Calculated properties

formula  space group  functional  result
monoclinic Rb4Te2S5  Cm, no. 8  r2SCAN with spin–orbit coupling  hole-band spin splitting 12 meV; energy separation of the spin-split conduction bands 12 meV; spin-splitting coefficient α for conduction electrons 0.32 eV Å
trigonal Cr2ScRbO8  P-3m1, no. 164  r2SCAN with spin–orbit coupling  hole-band spin splitting 0.00 meV; spin-splitting parameter α of the valence band 0.00 eV Å; energy separation of the spin-split conduction bands 0.00 meV; spin-splitting coefficient α for conduction electrons 0.00 eV Å
orthorhombic URb2Se3S  Immm, no. 71  r2SCAN with spin–orbit coupling  hole-band spin splitting 0.00 meV; spin-splitting parameter α of the valence band 0.00 eV Å; energy separation of the spin-split conduction bands 0.00 meV; spin-splitting coefficient α for conduction electrons 0.00 eV Å
NaTlCdCl6  P-31c  r2SCAN with spin–orbit coupling  hole-band spin splitting 0.00 meV; spin-splitting parameter α of the valence band 0.00 eV Å; energy separation of the spin-split conduction bands 0.00 meV; spin-splitting coefficient α for conduction electrons 0.00 eV Å
monoclinic Mg2Li3SbS6  C2/m, no. 12  r2SCAN with spin–orbit coupling  hole-band spin splitting 0.00 meV; spin-splitting parameter α of the valence band 0.00 eV Å; energy separation of the spin-split conduction bands 0.00 meV; spin-splitting coefficient α for conduction electrons 0.00 eV Å
monoclinic LiBrF6  C2/m, no. 12  r2SCAN with spin–orbit coupling  hole-band spin splitting 0.00 meV; spin-splitting parameter α of the valence band 0.00 eV Å; energy separation of the spin-split conduction bands 0.00 meV; spin-splitting coefficient α for conduction electrons 0.00 eV Å
Cs2TiSeS2  Cmcm  r2SCAN with spin–orbit coupling  hole-band spin splitting 0.00 meV; spin-splitting parameter α of the valence band 0.00 eV Å; energy separation of the spin-split conduction bands 0.00 meV; spin-splitting coefficient α for conduction electrons 0.00 eV Å
monoclinic C4H12AgNSe5  Cc, no. 9  r2SCAN with spin–orbit coupling  hole-band spin splitting 16 meV; energy separation of the spin-split conduction bands 0.00 meV; spin-splitting coefficient α for conduction electrons 0.06 eV Å
triclinic C17H14CuN3S  P-1, no. 2  r2SCAN with spin–orbit coupling  hole-band spin splitting 0.00 meV; spin-splitting parameter α of the valence band 0.00 eV Å; energy separation of the spin-split conduction bands 0.00 meV; spin-splitting coefficient α for conduction electrons 0.00 eV Å
rhombohedral C9H6N12S4Zn4  R3m, no. 160  r2SCAN with spin–orbit coupling  hole-band spin splitting 0.00 meV; energy separation of the spin-split conduction bands 0.00 meV
monoclinic PtAgF5  C2/c, no. 15  r2SCAN with spin–orbit coupling  hole-band spin splitting 0.00 meV; spin-splitting parameter α of the valence band 0.00 eV Å; energy separation of the spin-split conduction bands 0.00 meV; spin-splitting coefficient α for conduction electrons 0.00 eV Å
monoclinic BaSbF7  P2_1/c, no. 14  r2SCAN with spin–orbit coupling  hole-band spin splitting 0.00 meV; spin-splitting parameter α of the valence band 0.00 eV Å; energy separation of the spin-split conduction bands 0.00 meV; spin-splitting coefficient α for conduction electrons 0.00 eV Å
trigonal Nb3SI4Br3  P3m1, no. 156  r2SCAN with spin–orbit coupling  hole-band spin splitting 4 meV; energy separation of the spin-split conduction bands 8 meV
CaAl2F8  C2/c  r2SCAN with spin–orbit coupling  hole-band spin splitting 0.00 meV; spin-splitting parameter α of the valence band 0.00 eV Å; energy separation of the spin-split conduction bands 0.00 meV; spin-splitting coefficient α for conduction electrons 0.00 eV Å
triclinic C12H10Br4  P-1, no. 2  r2SCAN with spin–orbit coupling  hole-band spin splitting 0.00 meV; spin-splitting parameter α of the valence band 0.00 eV Å; energy separation of the spin-split conduction bands 0.00 meV; spin-splitting coefficient α for conduction electrons 0.00 eV Å
orthorhombic PbCs2O3  Cmcm, no. 63  r2SCAN with spin–orbit coupling  hole-band spin splitting 0.00 meV; spin-splitting parameter α of the valence band 0.00 eV Å; energy separation of the spin-split conduction bands 0.00 meV; spin-splitting coefficient α for conduction electrons 0.00 eV Å
monoclinic Ca2CN2I2  C2/m, no. 12  r2SCAN with spin–orbit coupling  hole-band spin splitting 0.00 meV; spin-splitting parameter α of the valence band 0.00 eV Å; energy separation of the spin-split conduction bands 0.00 meV; spin-splitting coefficient α for conduction electrons 0.00 eV Å
C11H17NO6  P21  r2SCAN with spin–orbit coupling  hole-band spin splitting 0.00 meV; energy separation of the spin-split conduction bands 0.00 meV
monoclinic YPbLiS3  C2/m, no. 12  r2SCAN with spin–orbit coupling  hole-band spin splitting 0.00 meV; spin-splitting parameter α of the valence band 0.00 eV Å; energy separation of the spin-split conduction bands 0.00 meV; spin-splitting coefficient α for conduction electrons 0.00 eV Å
RbKTeO3  P321  r2SCAN with spin–orbit coupling  hole-band spin splitting 0.00 meV; energy separation of the spin-split conduction bands 0.00 meV
Li2Sc2Pd2PbSn  P-4m2  r2SCAN with spin–orbit coupling  hole-band spin splitting 6 meV; energy separation of the spin-split conduction bands 10 meV; spin-splitting coefficient α for conduction electrons 0.24 eV Å
triclinic C5H11O6P  P-1, no. 2  r2SCAN with spin–orbit coupling  hole-band spin splitting 0.00 meV; spin-splitting parameter α of the valence band 0.00 eV Å; energy separation of the spin-split conduction bands 0.00 meV; spin-splitting coefficient α for conduction electrons 0.00 eV Å
tetragonal TiBeLi2O4  I-4, no. 82  r2SCAN with spin–orbit coupling  hole-band spin splitting 7 meV; energy separation of the spin-split conduction bands 1 meV
monoclinic TiYO3F  C2/m, no. 12  r2SCAN with spin–orbit coupling  hole-band spin splitting 0.00 meV; spin-splitting parameter α of the valence band 0.00 eV Å; energy separation of the spin-split conduction bands 0.00 meV; spin-splitting coefficient α for conduction electrons 0.00 eV Å